1. WFe2Ba3O9(10-10) in P6_3mc, terminated by BaO (out of Ba2FeWO2), with 2 O, BaFeWO (out of Ba2FeWO2) and 4 O beneath: r2SCAN+U filled surface states above valence top 0.29 eV, tensile surface stress averaged over directions 1.0 N/m
2. Rh7Sc3P4 in C2/m: DFT-r2SCAN (remark: metallic, and in good metals electrons carry most of the heat) bulk over shear modulus 2.34, longitudinal sound speed 6.20 km/s, transverse sound speed 3.23 km/s, mean sound speed 3.62 km/s, Debye temperature 440 K, minimum lattice thermal conductivity 1.2 W/(m K)
3. GaMnLa3S7 in P6_3: DFT-r2SCAN field gradient Vzz (La) 10.5 ×10²¹ V/m², field gradient's asymmetry (La) 0.78, quadrupole coupling size (La) 52.3 MHz, highest NQR line (La) 10.5 MHz, field gradient Vzz (Mn) -0.51 ×10²¹ V/m², field gradient's asymmetry (Mn) 0.00
4. SnRu2La6 in C2/m: DFT-r2SCAN volume 29.4 Å³ per atom
5. AlRuCoFe in F-43m: DFT-r2SCAN site moments (Fe) 3.05 μB, site moments (Co) 1.54 μB, site moments (Ru) 0.51 μB, site moments (Al) -0.06 μB
6. CoMoB in Pnma, n-type carriers: HSE06 with spin–orbit coupling Seebeck coefficient at 300 K (doping 1e+18 per cm³) 1 μV/K, Seebeck coefficient at 300 K (doping 1e+19 per cm³) 1 μV/K, Seebeck coefficient at 300 K (doping 1e+20 per cm³) 0 μV/K, Seebeck coefficient at 300 K (doping 1e+21 per cm³) -9 μV/K
7. Ga3Ho in P6_3/mmc: DFT-r2SCAN absorption of a small sphere in water (400 to 700 nm) 9.4 μm²/μm³, absorption of a small sphere in water (700 to 1350 nm) 2.6 μm²/μm³
8. Ba6S5 in C2/m: r2SCAN+rVV10 states at the Fermi level per eV per atom of its element (Ba 5d) 0.58, states at the Fermi level per eV per atom of its element (S 3p) 0.020
9. AlZn3ScO6 in R3m: DFT-HSE06 calculated band gap 3.87 eV
10. Cd(0001)/C(110) (diamond type): r2SCAN+rVV10 with HSE06 band edges electron barrier 4.01 eV
11. Ni3Co3Nb2 in Pmmm: DFT-r2SCAN resistivity times mean free path along worst axis 24.7 ×10⁻¹⁶ Ω m², spin polarisation of current -4 %
12. SrAl2S4 (strontium thioaluminate) in Fddd: DFT-r2SCAN hole mass (along c) 0.64 m_e, hole mass (along a) 2.2 m_e, hole mass (along b) 2.5 m_e
13. SnIn3Ni in C2/m: DFT-r2SCAN reflectance (450 nm) 71 %, reflectance (550 nm) 71 %, reflectance (633 nm) 73 %, reflectance (650 nm) 74 %
14. WO3 (tungstic oxide) in R3c, (02-21) facet: r2SCAN+rVV10 surface energy 0.87 J/m²
15. C12H16F4O4 in P-1: r2SCAN+rVV10 elastic constant (C44) 11.2 GPa, elastic constant (C55) 9.2 GPa, elastic constant (C66) 6.8 GPa, elastic constant (C14) -0.9 GPa, elastic constant (C15) -1.3 GPa, elastic constant (C16) -0.8 GPa
16. Ag2SrSe2 in P-3m1: r2SCAN+rVV10 rms displacement along one axis at 298 K (Ag) 0.151 Å, rms displacement along one axis at 298 K (Sr) 0.107 Å, rms displacement along one axis at 298 K (Se) 0.108 Å
17. Al3Ni12W in P4/mmm: DFT-r2SCAN plasma frequency 2.10 eV, rms Fermi velocity 2.33 ×10⁵ m/s, resistivity times mean free path 33.5 ×10⁻¹⁶ Ω m², lowest plasma frequency 1.50 eV, highest plasma frequency 2.34 eV, resistivity times mean free path along best axis 26.9 ×10⁻¹⁶ Ω m²
18. Rh6V7 in R-3m: DFT-r2SCAN states at the Fermi level per eV per atom of its element (V 3d) 0.95, states at the Fermi level per eV per atom of its element (Rh 4d) 0.39
19. V4SnO12 in C2: DFT-r2SCAN (remark: without LO-TO splitting) highest zone-center phonon frequency 1062 cm⁻¹
20. CoSr2TlO5 in Cmc2_1: r2SCAN+U electrons per atom (filled shells, O 2p) 5.1, band centre from the valence band top (filled shells, O 2p) -1.86 eV
21. K2Si2O5 (potassium disilicate) in Cc: r2SCAN0 formation energy -2.78 eV per atom [observed: formation enthalpy = -2508.7 kJ/mol (monoclinic, 298 K)]
22. In2K4Si8O21 in P2_1/c: DFT-r2SCAN bulk modulus 53 GPa
23. kotulskite (palladium monotelluride), (11-20) facet, 12.5 Å thin film: DFT-PBEsol work function 4.70 eV
24. FeTi4(PO4)6 in P-1: r2SCAN+U electron mass (at 32° from b) 25 m_e, electron mass (at 32° from the normal to the ab plane) 27 m_e, electron mass (at 30° from a) 34 m_e